DFT results

Within r²SCAN, MnCoNi2 [#123] is found to have a bare plasma frequency ω_pl of 6.32 eV, a root-mean-square Fermi velocity of 5.93 ×10⁵ m/s, a product of resistivity and mean free path of 8.42 ×10⁻¹⁶ Ω m², a plasma frequency along the direction where it is lowest of 6.23 eV, a maximum Drude plasma frequency of 6.50 eV and a ρλ product along the best axis of 7.90 ×10⁻¹⁶ Ω m².
Within HSE, C3H [R-3m] is found to have a calculated lowest direct bandgap of 4.76 eV.
Within PET-OMAD-S (machine-learned potential), TiTa2W3 [#35] (remark: without LO-TO splitting) is found to have a maximum zone-center phonon frequency (no LO-TO splitting) of 212 cm-1.
Ag2Co3(P2O7)2 [#2] was studied in r2SCAN+U and HSE06, where its high-frequency dielectric constant ε_∞ equals 3.15, its ionic dielectric constant equals 5.36, its refractive index n equals 1.77, its birefringence equals 0.022, its electronic zero-frequency reflectivity R(0) equals 0.078 and its electronic contribution to the polarizability equals 26.2 Å³ per formula unit.
Within HSE, NbCo2 [#227] is found to have an electronic DOS in a window of about ±0.4 eV centered on the Fermi energy of 0.840 states/eV per atom.
Within r2SCAN with HSE06 band edges, Hf vacancy in Hf2N2Se [P63/mmc] (in the growth that favours it most) is found to have a formation energy at the VBM for charge state +2 of 5.66 eV, a formation energy at the VBM for charge state 0 of 6.38 eV, a formation energy at the VBM for charge state -3 of 7.74 eV and a formation energy at the VBM for charge state -4 of 8.36 eV.
Mg30MnFeO32 [#123] was studied in r2SCAN+U, where its ΔE_hull equals 6 meV atom⁻¹ and its theoretical density equals 3.74 g/cc.
ordered Ta2.5Nb0.5Pt [#115] was studied in r²SCAN, where its Im ε_inter at ħω = 0.5 eV equals 94, its Im ε_inter at ħω = 0.75 eV equals 62, its Im ε_inter at ħω = 1 eV equals 50, its Im ε_inter at ħω = 1.25 eV equals 42, its Im ε_inter at ħω = 1.5 eV equals 42 and its Im ε_inter at ħω = 2 eV equals 35.
Within PBEsol+DMFT, MnPdNi6 [#187] is found to have a largest long-lived d-shell local moment in the paramagnetic state of 3.651 Bohr magnetons and an instantaneous d-shell moment (maximum over sites) of 3.790 Bohr magnetons.
C on the O site next to Si on the Hf site (CO–SiHf) in monoclinic HfO2 [#14] was studied in r²SCAN, where its (4+/3+) CTL above the VBM equals 1.73 eV, its (3+/2+) CTL above the VBM equals 1.91 eV and its (2+/2-) CTL above the VBM equals 2.59 eV.
Ag2ZnIn2 [C2/c] was studied in r²SCAN, where its hyperbolic spectral bandwidth Δ(ħω) equals 0.00 eV and its average interband ε₂ between 800 and 2500 nm equals 62.
Sr2Au7In2 [C2/m] was studied in r²SCAN, where its DOS at the Fermi level equals 0.32 per eV per atom.
Within r²SCAN, BaSrH2Se [Cmcm] is found to have an electron band mass of 0.47 m_e.
Within r²SCAN, Pt5Al3 [#55] is found to have a magnetization M of 0.00 μ_B/atom.
Within r2SCAN+rVV10, Rb2NaAgSe2 [#72] is found to have a magnitude of C_Q(Na) of 0.898 MHz, a highest zero-field quadrupole resonance frequency of the Na nuclei of 0.511 MHz, an Ag-site V_zz of 1.00 ×10²¹ V/m², a silver electric field gradient (EFG) asymmetry parameter of 0.92, a Se-site V_zz of 9.41 ×10²¹ V/m² and a selenium electric field gradient (EFG) asymmetry parameter of 0.88.
La6C2NCl3 [#12] was studied in r²SCAN, where its bulk resistivity times mean free path along the axis where the product is largest equals 130 ×10⁻¹⁶ Ω m².